As2Be4GeK [P4mm] was studied in r²SCAN, where its volume of the conventional unit cell equals 138.6 Å³, its number of formula units Z equals 1 and its volume per atom equals 17.33 Å³.
CsF6KSi [F-43m] was studied in LDA, where its volume of the conventional unit cell (36 atoms) equals 570.2 Å³.
Within r²SCAN, Cu2S2Tl [I4/mmm] is found to have a unit cell volume of 192.4 Å³ and a number of formula units Z of 2.
Within r²SCAN, MoNi14Ti [P4/mmm] is found to have a volume of the conventional unit cell (16 atoms) of 176.0 Å³.